- Nb2PdAu (P4/mmm, no. 123): r2SCAN meta-GGA optical dielectric constant (real part, 633 nm) -13, imaginary permittivity ε″ at 633 nm 19
- BaVN3 (Cmcm, no. 63): HSE06 hybrid DFT E_f -0.85 eV/atom
- TiCrCuAl (F-43m, no. 216): DFT (PBEsol) G 43 GPa, elastic modulus (E) 118 GPa
- lanthanum tungsten nitride (R3m, no. 160): r2SCAN meta-GGA main component Vzz of the EFG tensor at La 0.035 ×10²¹ V/m², asymmetry parameter η of the La EFG tensor 0.00, modulus of the lanthanum nuclear quadrupole coupling e²Qq/h 0.176 MHz, highest ν_NQR(La) 0.038 MHz, main component Vzz of the EFG tensor at W 15.0 ×10²¹ V/m², asymmetry parameter η of the W EFG tensor 0.00
- palladium tetrafluoride (Fdd2, no. 43), absolute temperature 300 K: r2SCAN meta-GGA third-order force as a percentage of the second-order force for classical thermal displacements 17, Γ_4ph as a percentage of Γ_total for heat-carrying phonons 15, wave-like tunneling share of κL in percent 6
- Y2IrPdIn4 (Amm2, no. 38): r2SCAN meta-GGA DOS at the Fermi level 0.52 per eV per atom
- InB3Sb4 (R3m, no. 160), pressurized to 10 GPa: r2SCAN meta-GGA (remark: without LO-TO splitting) ω_max(Γ) 666 cm^-1
- I-42d CuInSe2(101) on P42/mnm TiO2(110): r²SCAN+rVV10 with HSE06 band edges valence band offset ΔEv (positive if lower in TiO2) 2.51 eV, conduction band offset ΔEc (positive if lower in TiO2) -0.124 eV
- TlMgPuO6 (P42nm, no. 102): r2SCAN meta-GGA electron band mass 1.70 m0
- amorphous Al89Si11 oxynitride with 50% N: r²SCAN+rVV10 (remark: a learned potential made the glass) cv (harmonic, 100 K) 0.193 kJ/(kg K), cv (harmonic, 150 K) 0.364 kJ/(kg K), cv (harmonic, 200 K) 0.521 kJ/(kg K), cv (harmonic, 250 K) 0.654 kJ/(kg K), cv (harmonic, 300 K) 0.760 kJ/(kg K), cv (harmonic, 400 K) 0.910 kJ/(kg K)
- W (110)/TiO2-terminated SrTiO3 (001): r²SCAN+rVV10 (remark: this method failed a lab check: a work of adhesion's change between two substrates) work of separation W_sep 2.17 J m-2, metal–substrate work of adhesion Wa (not exceeding 2σ_metal) 2.17 J m-2, Young's contact angle 116 deg
- In7GaSe4S4 (P3m1), -0.75% uniaxial strain along [0001]: r²SCAN+D3(BJ) harmonic mean of the directional hole effective masses 0.311 m0, energy difference ΔE with respect to the unstrained lattice 0.178 meV atom⁻¹, tension-positive uniaxial stress -0.235 GPa